crystal, symmetry, system, functional, result
VMo2Ge2, "P4/mbm, #127", "double counting: fixed, bands: r2scan, kelvin: 600", r²SCAN+DMFT at 600 K with a fixed double counting, magnetic-ion contribution to the states at the poorer edge of the DMFT gap (0 if there is no gap or a wide band sets it) 0.00 %
Sr3TiVO7, "I4mm, #107", -, r²SCAN+U shifted to the HSE06 gap, long-wavelength index of refraction 2.11; optical dielectric constant 4.43; n(589 nm) 2.17; optical birefringence (λ → ∞) 0.076; birefringence at 589 nm 0.086; direct absorption onset at α = 1 μm⁻¹ 4.24 eV